Simulation summary

Crystal	Symmetry	Case	Theory	Result
MoMg3N4	Pmn21	at 300 K	r²SCAN	50% thermal conductivity accumulation frequency at 100 nm grain size 131 cm⁻¹; 90% thermal conductivity accumulation frequency at 100 nm grain size 278 cm⁻¹
Al4SrS7	Pmn21	at 600 K	r²SCAN	50% thermal conductivity accumulation frequency at 100 nm grain size 109 cm⁻¹; 90% thermal conductivity accumulation frequency at 100 nm grain size 438 cm⁻¹
AuLaO2	Immm	at 300 K	r²SCAN	50% thermal conductivity accumulation frequency at 100 nm grain size 62 cm⁻¹; 90% thermal conductivity accumulation frequency at 100 nm grain size 190 cm⁻¹
SrHf4P6O24	R-3	at 300 K	r²SCAN	50% thermal conductivity accumulation frequency at 100 nm grain size 56 cm⁻¹
MnRh2Te2Se2	C2/m	at 300 K	r²SCAN	50% thermal conductivity accumulation frequency at 100 nm grain size 63 cm⁻¹; 90% thermal conductivity accumulation frequency at 100 nm grain size 119 cm⁻¹
P2TeSe6	R3	at 300 K	r2SCAN+rVV10	50% thermal conductivity accumulation frequency at 100 nm grain size 33 cm⁻¹; 90% thermal conductivity accumulation frequency at 100 nm grain size 105 cm⁻¹
MgSeO4 (magnesium selenate)	Pnma	at 300 K	r²SCAN	50% thermal conductivity accumulation frequency at 100 nm grain size 85 cm⁻¹; 90% thermal conductivity accumulation frequency at 100 nm grain size 287 cm⁻¹
Mg4B6O12S	I-43m	at 300 K	r²SCAN	50% thermal conductivity accumulation frequency at 100 nm grain size 141 cm⁻¹; 90% thermal conductivity accumulation frequency at 100 nm grain size 467 cm⁻¹
Zn2Sn2SbAs3	C2	at 600 K	r2SCAN+rVV10	50% thermal conductivity accumulation frequency at 100 nm grain size 49 cm⁻¹; 90% thermal conductivity accumulation frequency at 100 nm grain size 109 cm⁻¹
AlNiS2	I212121	at 300 K	r²SCAN	50% thermal conductivity accumulation frequency at 100 nm grain size 61 cm⁻¹; 90% thermal conductivity accumulation frequency at 100 nm grain size 145 cm⁻¹
AlBaSi4O3N5	Cmc21	at 300 K	r²SCAN	50% thermal conductivity accumulation frequency at 100 nm grain size 270 cm⁻¹; 90% thermal conductivity accumulation frequency at 100 nm grain size 589 cm⁻¹
NbOBr2	C2	at 600 K	r2SCAN+rVV10	50% thermal conductivity accumulation frequency at 100 nm grain size 81 cm⁻¹; 90% thermal conductivity accumulation frequency at 100 nm grain size 698 cm⁻¹
manganochromite (manganese chromite)	-	at 300 K	r2SCAN+U	50% thermal conductivity accumulation frequency at 100 nm grain size 125 cm⁻¹; 90% thermal conductivity accumulation frequency at 100 nm grain size 294 cm⁻¹
Al2Mg2SrN4	Cm	at 300 K	r²SCAN	50% thermal conductivity accumulation frequency at 100 nm grain size 179 cm⁻¹; 90% thermal conductivity accumulation frequency at 100 nm grain size 407 cm⁻¹
Nb3Cs2O5Cl7	C2/c	at 300 K	r2SCAN+rVV10	50% thermal conductivity accumulation frequency at 100 nm grain size 205 cm⁻¹; 90% thermal conductivity accumulation frequency at 100 nm grain size 727 cm⁻¹
ZnCaO2	Pna21	at 300 K	r²SCAN	50% thermal conductivity accumulation frequency at 100 nm grain size 93 cm⁻¹; 90% thermal conductivity accumulation frequency at 100 nm grain size 201 cm⁻¹
La3BeCrS7	P63	at 600 K	r²SCAN	50% thermal conductivity accumulation frequency at 100 nm grain size 46 cm⁻¹; 90% thermal conductivity accumulation frequency at 100 nm grain size 169 cm⁻¹
CsGa3(SeO3)2F6	P63mc	at 600 K	r²SCAN	50% thermal conductivity accumulation frequency at 100 nm grain size 43 cm⁻¹; 90% thermal conductivity accumulation frequency at 100 nm grain size 279 cm⁻¹
AuBaSF	Cmme	at 300 K	r²SCAN	50% thermal conductivity accumulation frequency at 100 nm grain size 45 cm⁻¹; 90% thermal conductivity accumulation frequency at 100 nm grain size 196 cm⁻¹
K2O2 (potassium peroxide)	Cmce	at 300 K	r²SCAN	50% thermal conductivity accumulation frequency at 100 nm grain size 69 cm⁻¹; 90% thermal conductivity accumulation frequency at 100 nm grain size 168 cm⁻¹
NiCrO4 (nickel chromate)	Cmcm	at 300 K	r2SCAN+U	50% thermal conductivity accumulation frequency at 100 nm grain size 105 cm⁻¹; 90% thermal conductivity accumulation frequency at 100 nm grain size 220 cm⁻¹
MoO3 (molybdenum trioxide)	R3c	at 600 K	r²SCAN	50% thermal conductivity accumulation frequency at 100 nm grain size 98 cm⁻¹; 90% thermal conductivity accumulation frequency at 100 nm grain size 402 cm⁻¹
ZnRaAsF	P4/nmm	at 300 K	r²SCAN	50% thermal conductivity accumulation frequency at 100 nm grain size 55 cm⁻¹; 90% thermal conductivity accumulation frequency at 100 nm grain size 189 cm⁻¹
β-calcium nitride	-	at 600 K	r²SCAN	50% thermal conductivity accumulation frequency at 100 nm grain size 96 cm⁻¹; 90% thermal conductivity accumulation frequency at 100 nm grain size 261 cm⁻¹